- Cs3B6H12Se4Br [P6_3mc, no. 186]: r²SCAN vibrational entropy (50 K) 114 J/(mol K), vibrational entropy (100 K) 231 J/(mol K), vibrational entropy (200 K) 398 J/(mol K), vibrational entropy (298 K) 523 J/(mol K), vibrational entropy (600 K) 814 J/(mol K), vibrational entropy (1000 K) 1076 J/(mol K)
- δ-AuSn: r²SCAN vibrational entropy (50 K) 22.0 J/(mol K), vibrational entropy (100 K) 48.0 J/(mol K), vibrational entropy (200 K) 79.8 J/(mol K), vibrational entropy (298 K) 99.2 J/(mol K), vibrational entropy (600 K) 133.8 J/(mol K), vibrational entropy (1000 K) 159.2 J/(mol K) [experimental value: standard entropy 23.22 cal/(mol K) (298.15 K)]
- Cs2MnTe2 [Ibam]: r2SCAN+rVV10 vibrational entropy (50 K) 65.5 J/(mol K), vibrational entropy (100 K) 131.5 J/(mol K), vibrational entropy (200 K) 211.0 J/(mol K), vibrational entropy (298 K) 259.5 J/(mol K), vibrational entropy (600 K) 345.5 J/(mol K), vibrational entropy (1000 K) 409.0 J/(mol K)
- Gd3WO6(BO3) [P6_3, no. 173]: r²SCAN vibrational entropy (50 K) 22 J/(mol K), vibrational entropy (100 K) 77 J/(mol K), vibrational entropy (200 K) 188 J/(mol K), vibrational entropy (298 K) 279 J/(mol K), vibrational entropy (600 K) 480 J/(mol K), vibrational entropy (1000 K) 647 J/(mol K)